Within r2SCAN + SOC, C6H6S5 (P21/c) is found to have a hole-band spin splitting of 0.00 meV, a valence-band spin-splitting coefficient α of 0.00 eV Å, a conduction band spin-splitting energy of 0.00 meV and a conduction band spin splitting parameter α_c of 0.00 eV Å.
Within r2SCAN + SOC, monoclinic CdO5Se2 (C2/c) is found to have a hole-band spin splitting of 0.00 meV, a valence-band spin-splitting coefficient α of 0.00 eV Å, a conduction band spin-splitting energy of 0.00 meV and a conduction band spin splitting parameter α_c of 0.00 eV Å.
Within r2SCAN + SOC, triclinic As4Bi6CaO20 (P-1) is found to have a hole-band spin splitting of 0.00 meV, a valence-band spin-splitting coefficient α of 0.00 eV Å, a conduction band spin-splitting energy of 0.00 meV and a conduction band spin splitting parameter α_c of 0.00 eV Å.
Within r2SCAN + SOC, orthorhombic BaTiS3 (barium titanium sulfide) (Pnma) is found to have a hole-band spin splitting of 0.00 meV, a valence-band spin-splitting coefficient α of 0.00 eV Å, a conduction band spin-splitting energy of 0.00 meV and a conduction band spin splitting parameter α_c of 0.00 eV Å.
C10H9N3O2S2 (P-1) was studied in r2SCAN + SOC, where its hole-band spin splitting equals 0.00 meV, its valence-band spin-splitting coefficient α equals 0.00 eV Å, its conduction band spin-splitting energy equals 0.00 meV and its conduction band spin splitting parameter α_c equals 0.00 eV Å.
monoclinic C6H8N2O (P21/c) was studied in r2SCAN + SOC, where its hole-band spin splitting equals 0.00 meV, its valence-band spin-splitting coefficient α equals 0.00 eV Å, its conduction band spin-splitting energy equals 0.00 meV and its conduction band spin splitting parameter α_c equals 0.00 eV Å.
triclinic C8H21NO3Se (P-1) was studied in r2SCAN + SOC, where its hole-band spin splitting equals 0.00 meV, its valence-band spin-splitting coefficient α equals 0.00 eV Å, its conduction band spin-splitting energy equals 0.00 meV and its conduction band spin splitting parameter α_c equals 0.00 eV Å.
Within r2SCAN + SOC, InAlP2S8 (P222) is found to have a hole-band spin splitting of 0.00 meV and a conduction band spin-splitting energy of 3 meV.
Within r2SCAN + SOC, trigonal F6SnSrZn (P312) is found to have a hole-band spin splitting of 1 meV, a conduction band spin-splitting energy of 0.00 meV and a conduction band spin splitting parameter α_c of 0.07 eV Å.
orthorhombic CsHgSbTe3 (Cmc21) was studied in r2SCAN + SOC, where its hole-band spin splitting equals 3 meV, its conduction band spin-splitting energy equals 11 meV and its conduction band spin splitting parameter α_c equals 0.28 eV Å.
monoclinic BaCl6Cs2Cu2 (C2/m) was studied in r2SCAN + SOC, where its hole-band spin splitting equals 0.00 meV, its valence-band spin-splitting coefficient α equals 0.00 eV Å, its conduction band spin-splitting energy equals 0.00 meV and its conduction band spin splitting parameter α_c equals 0.00 eV Å.
Within r2SCAN + SOC, CsMgH3 (Pmmn) is found to have a hole-band spin splitting of 0.00 meV, a valence-band spin-splitting coefficient α of 0.00 eV Å, a conduction band spin-splitting energy of 0.00 meV and a conduction band spin splitting parameter α_c of 0.00 eV Å.
trigonal AcO6RhTe (P312) was studied in r2SCAN + SOC, where its hole-band spin splitting equals 190 meV and its conduction band spin-splitting energy equals 74 meV.
triclinic Ag2AlAsS4 (P1) was studied in r2SCAN + SOC, where its hole-band spin splitting equals 28 meV, its conduction band spin-splitting energy equals 7 meV and its conduction band spin splitting parameter α_c equals 0.14 eV Å.
triclinic As2O8Pd3 (P-1) was studied in r2SCAN + SOC, where its hole-band spin splitting equals 0.00 meV, its valence-band spin-splitting coefficient α equals 0.00 eV Å, its conduction band spin-splitting energy equals 0.00 meV and its conduction band spin splitting parameter α_c equals 0.00 eV Å.
triclinic AsCaSe3 (P1) was studied in r2SCAN + SOC, where its hole-band spin splitting equals 58 meV, its conduction band spin-splitting energy equals 4 meV and its conduction band spin splitting parameter α_c equals 0.16 eV Å.